DFT results

crystal	symmetry	functional	result
cubic Y2Pd2O7	Fd-3m	DFT (r2SCAN)	modulus of rigidity 102 GPa; modulus of elasticity in tension 261 GPa
hexagonal Mg3Pd	P63/mmc	DFT (r2SCAN)	plasma frequency 6.81 eV; v_F,rms 8.72 ×10⁵ m/s; bulk resistivity × electron mean free path 9.83 ×10⁻¹⁶ Ω m²; smallest principal plasma frequency 6.78 eV; largest principal plasma frequency 6.86 eV; product of resistivity and electron mean free path along the most favourable axis 9.11 ×10⁻¹⁶ Ω m²